First-principles data

At the PET-OMat-S (machine-learned potential) level, cubic SnTe<sub>2</sub> (#227) shows a conventional cell volume of 1592 Å³ and a number of formula units Z of 16.
According to DFT (LDA), tetragonal Nb<sub>4</sub>CN<sub>2</sub> (#139) has a conventional cell volume of 164.8 Å³ and a number of atoms in the cell of 14.